Simulation summary

[G0W0 with the Bethe-Salpeter equation (from r2SCAN)] LaTaO2F4 [I4/m]: lowest zero-momentum exciton energy EX (G0W0/BSE) = 4.60 eV, theoretical electron–hole binding energy counted in the optical gap E_opt = 1.42 eV
[G0W0 with the Bethe-Salpeter equation (from r2SCAN)] Ba(NH2)2 [I4mm]: lowest zero-momentum exciton energy EX (G0W0/BSE) = 4.50 eV, theoretical electron–hole binding energy counted in the optical gap E_opt = 0.86 eV
[G0W0 with the Bethe-Salpeter equation (from r2SCAN)] Pd3P2S8 [P-3m1]: lowest zero-momentum exciton energy EX (G0W0/BSE) = 2.33 eV